DFT results

RuVO4 [No. 65], double counting: following, kelvin: 600 / PBEsol+DMFT at 600 K / magnetic ions' share of the states at the poorer edge of the gap by DMFT, taken as 0 if there is no gap or a wide band sets it: 0.0 %
BaCdTe2 [No. 62], temperature: 300, bands: hse06, doping: 19 / Boltzmann transport at a constant relaxation time (r2SCAN's bands fitted to HSE06's, with spin-orbit coupling) / Seebeck coefficient with 10¹⁹ electrons per cm³ at 300 K from the bands alone: -154 μV/K / conductivity mass with 10¹⁹ electrons per cm³ at 300 K: 0.32 mₑ / complexity factor with 10¹⁹ electrons per cm³ at 300 K: 0.9 / peak power factor with electrons at 300 K for 10 fs: 2.9 μW/(cm K²) / peak power factor with electrons at 300 K for 10 fs along the best axis: 4.4 μW/(cm K²) / ratio of the best axis's peak power factor with electrons at 300 K to the worst axis's at that doping: 2.2
LiTiF4 [No. 119] / DFT-r2SCAN / density: 2.94 g/cm³ / energy above competing phases: 33 meV/atom / cohesive energy: 5.10 eV/atom
KCdAs [No. 129] / DFT-r2SCAN / formation energy: -0.56 eV per atom
ThTeCl2 [C2/m] / r2SCAN+rVV10 / magnetic moment: 0.00 μB per atom
LiBiSe2 [No. 166] / DFT-r2SCAN / static dielectric constant: 140.7
AgInTe2 [No. 115] / DFT-HSE06 / magnetic moment: 0.00 μB per atom
ZrCl4 [No. 2], Se(Cl) (1-fold site), 1 in every 24 substituted / r2SCAN+D3(BJ) / lattice constant a: 6.232 Å / lattice constant b: 6.322 Å / lattice constant c: 7.411 Å / mean distance from the doped site to its nearest neighbour: 2.517 Å / change in volume per atom: 1.099 %
K2IrAt6 [No. 128] / r2SCAN+rVV10 / density: 7.28 g/cm³ / energy above competing phases: 54 meV/atom / states at Fermi level: 0.49 per eV per atom
Ba2(O2)F2 [No. 12], gap: HSE06, wavelength: 589, thickness: 500 / r2SCAN with independent particles and HSE06's gap, at 589 nm / refractive index at 589 nm, if that lies below the direct gap: 1.67 / birefringence at 589 nm, if that lies below the direct gap: 0.081
Co2FeGa [No. 225] / DFT-r2SCAN / density: 8.86 g/cm³ / energy above competing phases: -14 meV/atom / cohesive energy: 4.49 eV/atom / states at Fermi level: 0.34 per eV per atom
YGaN2 [P-4m2], +0.75% biaxial strain in the (110) plane / DFT-PBE / computed band gap: 0.45 eV
ScCu2Si2 [I4/mmm] / DFT (LDA) / volume: 13.8 Å³ per atom
Cr2N [No. 164] / DFT-PBEsol / magnetic moment: 0.00 μB per atom
Hf3Ni2Ge3 [No. 63] / r2SCAN+rVV10 / formation energy: -0.77 eV per atom
MgCoGe [Pnma] / DFT-r2SCAN / computed band gap: 0.00 eV
Si2H4O(OH)F [No. 1] / r2SCAN+D4 / formation energy: -1.21 eV per atom
Rb2AgNbS4 [No. 82] / r2SCAN+rVV10 / density: 3.57 g/cm³ / cohesive energy: 4.11 eV/atom
Sr2PtGaGe2 [No. 156] / r2SCAN+rVV10 / energy above competing phases: 32 meV/atom / states at Fermi level: 0.22 per eV per atom
CuAl2-type CuIn2 / anisotropic Eliashberg theory in r2SCAN / superconducting temperature by anisotropic Eliashberg theory in r2SCAN: 1.1 K
LaTaO2F4 [No. 87] / G0W0 with the Bethe-Salpeter equation (from r2SCAN) / energy of the lowest direct exciton by G0W0 and the Bethe-Salpeter equation: 4.60 eV / computed binding energy of the exciton that the optical gap counts: 1.42 eV
KTlWO4 [No. 15] / r2SCAN+rVV10 / density: 6.57 g/cm³ / energy above competing phases: -4 meV/atom / cohesive energy: 5.37 eV/atom
IrAg [No. 187] / DFT-PBE / density of states within about 0.2 eV of the Fermi level: 1.142 states/eV per atom / mean Fermi velocity: 3.271 10⁵ m/s
wolframite-type ScTaO4 / DFT-r2SCAN / density: 6.89 g/cm³ / energy above competing phases: -72 meV/atom / cohesive energy: 7.35 eV/atom
Bi3Al2Te3I2Br7 [No. 8] / r2SCAN+D4 / volume: 37.2 Å³ per atom
TiSn2SiO8 [No. 156] / rigid-ion Morse (force field) (remark: doubtful: the cell and its end members may not have kept one structure) / energy of mixing from TiSi3O8 and TiSn3O8 in the P3m1 structure: 6.250 meV/atom
Eu2SnCl6 [No. 189] / DFT-r2SCAN (remark: the magnetic order is undecided) / magnetic moment: 1.56 μB per atom
RaWO4 [No. 141] / DFT-r2SCAN / magnetic moment: 0.00 μB per atom
ZrPdIn [No. 189] / r2SCAN+rVV10 / highest plasma frequency: 3.84 eV / ratio of the highest to the middle plasma frequency: 4.3
CaPtSi3 [No. 107] / DFT-PBEsol / coherence length without defects: 757 nm / product of λ and the phonons' mean square energy: 337 meV² / London penetration depth without defects: 50 nm / logarithmic mean energy of the phonons that couple: 20.0 meV
PbBiTe4 [P-3m1] / DFT-HSE06 / computed band gap: 0.77 eV
MoSSe, As(S) in a sheet, 25% As substitution / DFT-PBEsol (remark: doubtful) / work function: 5.23 eV